Within r²SCAN+rVV10, C12H13N3O4 in Cc is found to have a K/G of 3.01, a speed of sound (longitudinal) of 3.90 km/s, a transverse speed of sound of 1.87 km/s, an average elastic wave velocity v_m of 2.11 km/s, a T_Debye of 299 K and a minimum lattice thermal conductivity of 0.97 W/mK.
C8H18N2Te4 in C2/m (under biaxial strain of +1.5% in the (100) plane) was studied in HSE12, where its calculated bandgap energy equals 1.53 eV.
Within r²SCAN+rVV10 with HSE06 band edges, PtTeS on arsenene is found to have a CBO (PtTeS − arsenene) of -1.354 eV.
Within r2SCAN, La2Pt5B in I4mm is found to have a spectral reflectance R(λ) at 450 nm of 43 %, a spectral reflectance R(λ) at 550 nm of 54 %, a spectral reflectance R(λ) at 633 nm of 54 % and a spectral reflectance R(λ) at 650 nm of 54 %.
Within r2SCAN, MgFeGa4 in Pmma is found to have a heat of formation of -0.07 eV per atom.
Within r²SCAN+rVV10, the Sr2CaBi2(10-10) surface in P-3m1 (half a plane of Ca termination above SrBi) is found to have a Δz of surface Ca (positive away from the slab center) of -0.53 angstrom.
Within r²SCAN+rVV10, PdTiTe2 in P21/c is found to have a heat of formation of -0.68 eV per atom.
Within r²SCAN+rVV10, CuMg2AlSe4 in I-4 is found to have a net magnetic moment μ of 0.00 Bohr magnetons per atom.
Within r2SCAN, SrPd2Pt3 in P6/mmm is found to have a bare Drude plasma energy of 4.81 eV, an unscreened plasma energy (minimum over polarisation directions) of 4.66 eV, a plasmonic FOM (−Re ε/Im ε) at 633 nm of 0.45, an opaque-surface solar absorptance α_sol of 33 %, a luminous transmittance T_lum for a 10 nm thin film of 21 % and a spectral width of the hyperbolic regime of 0.00 eV.
Within r²SCAN+SOC, electron transport in Sr6HfO8 in Fm-3m is found to have a maximum S²σ/τ at 300 K of 8.2 ×10¹⁰ W/(m K² s), a maximum S²σ/τ at 600 K of 28 ×10¹⁰ W/(m K² s) and a maximum S²σ/τ at 900 K of 53 ×10¹⁰ W/(m K² s).
ZrIn2 in I41/amd was studied in r2SCAN, where its Zr-4d N(E_F) per eV per Zr atom equals 0.62, its In-5s N(E_F) per eV per In atom equals 0.032 and its In-5p N(E_F) per eV per In atom equals 0.11.
Within r²SCAN with HSE06 band edges, Zn on Al's site in La3ZnAlS7 in P63 (in the growth that favours it most) (remark: further charges may be stable) is found to have a ΔH_f (E_F = E_VBM + E_g/2) of 0.41 eV.
Within r2SCAN, Sr2RuIrSi2 in P-4m2 is found to have a bandgap calculated with spin–orbit coupling (SOC) of 0.00 eV.
Within r²SCAN+rVV10 with HSE06 band edges, trigonal CaSb2O6(10-12) contacted by MgCu2-type ScNi2(100) (remark: this method failed a lab check: a barrier's change between two metals on one substrate) is found to have an n-type barrier height of 0.07 eV and a p-type barrier height of 4.74 eV.
Within r²SCAN+rVV10, C13H10FNO in P21 is found to have a C 2p PDOS per atom integrated over occupied states of 2.8, a carbon 2p band centre (filled states only, valence band top at zero) of -5.10 eV, a H 1s PDOS per atom integrated over occupied states of 0.7, a hydrogen 1s band centre (filled states only, valence band top at zero) of -6.20 eV, an O 2p PDOS per atom integrated over occupied states of 4.7 and an oxygen 2p band centre (filled states only, valence band top at zero) of -3.34 eV.
CdSnBr6 in R-3 (lattice parameters set to CdOsBr6 values) was studied in r2SCAN, where its calculated bandgap energy equals 1.47 eV.
CdZnSnSe4 in I-4 was studied in PBEsol, where its heat of formation equals -0.48 eV per atom.
Ba3ZnB5O10(PO4) in Pmn2_1 was studied in r2SCAN (remark: signs depend on the cell's orientation), where its piezoelectric stress coefficient e15 equals 0.19 C m⁻², its piezoelectric stress coefficient e24 equals -0.27 C m⁻², its piezoelectric stress coefficient e31 equals 0.36 C m⁻², its piezoelectric stress coefficient e32 equals -0.22 C m⁻² and its piezoelectric stress coefficient e33 equals -0.03 C m⁻².
SmCuP2 in I4/mmm was studied in r2SCAN, where its bare Drude plasma energy equals 4.97 eV, its unscreened plasma energy (minimum over polarisation directions) equals 1.29 eV, its lowest bulk plasmon energy equals 17.26 eV, its opaque-surface solar absorptance α_sol equals 48 %, its luminous transmittance T_lum for a 10 nm thin film equals 35 % and its spectral width of the hyperbolic regime equals 0.45 eV.
LiYMo3O8 in P3m1 was studied in r²SCAN+U, where its vibrational Helmholtz free energy at 50 K equals 69 meV per atom, its vibrational Helmholtz free energy at 100 K equals 68 meV per atom, its vibrational Helmholtz free energy at 200 K equals 60 meV per atom, its vibrational Helmholtz free energy at 298 K equals 45 meV per atom, its vibrational Helmholtz free energy at 600 K equals -37 meV per atom and its vibrational Helmholtz free energy at 1000 K equals -201 meV per atom.
Sr2ZnUS5 in Cmc21 was studied in r2SCAN, where its energy above hull (E_hull) equals 28 meV per atom, its energy of cohesion equals 4.72 eV per atom and its density equals 4.88 g/cm³.
Within r²SCAN+rVV10 with HSE06 band edges, a Br dopant on a Se site in PbSe2 in Pa-3 (in the growth environment that most promotes this defect) is found to have a formation energy in the -1 charge state with the Fermi level at the valence band maximum of 0.28 eV.
Within r2SCAN, Mn2NiAl3 in P-3m1 is found to have a shear modulus G of 67 GPa and a Young's modulus E of 171 GPa.
Cs2KMoBr3F3 in Fmm2 was studied in BEEF-vdW (remark: doubtful: the cell and its end members may not have kept one structure), where its alloy formation enthalpy from the Fm-3m parent compounds Cs2KMoBr6 and Cs2KMoF6 equals 52.41 meV per atom.
Within r²SCAN+SOC, Ni5Pt2Cu2 in C2/m is found to have a spin magnetisation of 0.46 T.
The (001) surface of CoSn2O5 in Cmcm (ending in CoO over O, from the bulk band edges) was studied in r²SCAN+U, where its VBM depth below vacuum equals 5.41 eV.
NbCoAl5 in P4/mmm was studied in r2SCAN, where its ρλ along the worst axis equals 21.6 ×10⁻¹⁶ Ω m².
RbBaTaO4 in P21/m was studied in r²SCAN+rVV10, where its Rb 4p PDOS per atom integrated over occupied states equals 6.0, its rubidium 4p band centre (filled states only, valence band top at zero) equals -8.76 eV, its Ba 5p PDOS per atom integrated over occupied states equals 6.0, its barium 5p band centre (filled states only, valence band top at zero) equals -10.05 eV, its Ta 5d PDOS per atom integrated over occupied states equals 2.6 and its tantalum 5d band centre (filled states only, valence band top at zero) equals -2.20 eV.
Within HSE06+D3(BJ), α-N in Pa-3 (remark: doubtful) is found to have a hole conductivity effective mass (directional harmonic mean) of 8.546 m0.
MgTi3N in Pm-3m was studied in G₀W₀@r²SCAN, where its τ_e at 2 eV (G₀W₀) equals 3.1 fs, its mean free path for inelastic scattering of 2 eV electrons at the G0W0 level equals 0.6 nm, its mean free path for inelastic scattering of 5 eV electrons at the G0W0 level equals 0.4 nm, its inelastic lifetime τ of 2 eV holes in the G0W0 approximation equals 3.5 fs and its hole λ_inel (2 eV, G₀W₀) equals 1.2 nm.
Mn4PuS8 in R-3m was studied in r2SCAN, where its modulus of the Pu atomic spin moment with SO coupling equals 4.52 μ_B and its total spin moment M_spin with spin–orbit coupling (SOC) equals 19.86 μB per formula unit.
the Sm2TlH2(102) surface in I4/mmm was studied in r2SCAN, where its WF equals 3.34 eV.